An iron-for-tantalum substitution in B-O5Ta2 was studied in r2SCAN with HSE06 band edges, where its zero-phonon energy for electron capture at a centre of charge -1 equals 3.07 eV, its structural relaxation energy after a defect of charge -1 captures an electron equals 1.26 eV, its mean phonon energy ħω for electron capture at q = -1 equals 83 meV, its Huang–Rhys factor (lower bound) for electron capture in the -1 charge state equals 15.2 and its peak emission energy Eem for electron capture at charge -1 (if radiative) equals 1.81 eV. Within r2SCAN+rVV10 with HSE06 band edges, a nitrogen-for-selenium substitution in AuRbSe (space group Cmcm, no. 63) is found to have a ZPL for capture of a valence-band hole (initial charge state -1) of 1.69 eV, an E_rel (h⁺ capture at q = -1) of 0.30 eV, a ⟨ħω⟩ (h⁺ capture, initial q = -1) of 17 meV, a Huang–Rhys factor (lower bound) for hole capture in the -1 charge state of 17.0, a classical activation energy for non-radiative capture of a hole by the defect with charge -1 of 1.64 eV and a photoluminescence peak energy for radiative recombination of a valence-band hole with the defect in charge state -1 of 1.40 eV.